Calculated properties

LDA+U predicts that rhombohedral Ni2HfTiO6 (R3, #146) (remark: another spin order may be lower) has a magnetic moment of 4.0 μB per formula unit.
r²SCAN predicts that tetragonal SmNi2Si2 (I4/mmm, #139) (remark: 4f moments left out) has a total spin moment per formula unit of 0.00 μB.
LDA (VWN) predicts that orthorhombic AuMn2CoO4 (Pmmm, #47) (remark: another spin order may be lower) has a net magnetic moment of 9.13 μB per formula unit.
r²SCAN gives tetragonal LiIn2Sb (P4/mmm, #123) a total magnetic moment of 0.00 μB per formula unit.
AM05 predicts that orthorhombic La2Co3AgSi4 (C222, #21) (remark: another spin order may be lower) has a total magnetic moment of 2.25 μB/formula unit.
r2SCAN+rVV10 gives monoclinic MoO2Cl (Cm, #8) (remark: the magnetic order is undecided) a total spin moment per formula unit of 0.26 μB.
r2SCAN+U gives monoclinic CsK4Pu3O12 (C2/m, #12) a magnetic moment per formula unit of 3.0 μB.
r2SCAN+U gives NiIr2O5 (Pnma) a magnetic moment of 0.00 μB/formula unit.
r²SCAN gives hexagonal PtIn (P6_3/mmc, #194) a total moment μ_tot of 0.00 μB per formula unit.
HSEsol predicts that tetragonal CdMnGe (P4/nmm, #129) has a net moment of 0.00 μB/formula unit.
r²SCAN gives cubic HfVIrAl (F-43m, #216) a total spin moment of 3.0 μB/formula unit.
r2SCAN+rVV10 predicts that tetragonal RbAg2PS4 (I-42m, #121) has a total magnetic moment of 0.00 μB per formula unit.
HSEsol predicts that cubic KHgCl3 (Pm-3m, #221) has a total magnetic moment per formula unit of 0.00 μB.
r2SCAN+rVV10 predicts that tetragonal Hf4MnBi2 (I4/mcm, #140) has a magnetic moment per formula unit of 0.00 μB.
GGA-PBE predicts that monoclinic FePtB (Cm, #8) (remark: another spin order may be lower) has a net magnetic moment of 2.33 μB/formula unit.
GGA-PBEsol predicts that cubic MnFe7 (Im-3m, #229) has a magnetic moment per formula unit of 15.69 μB.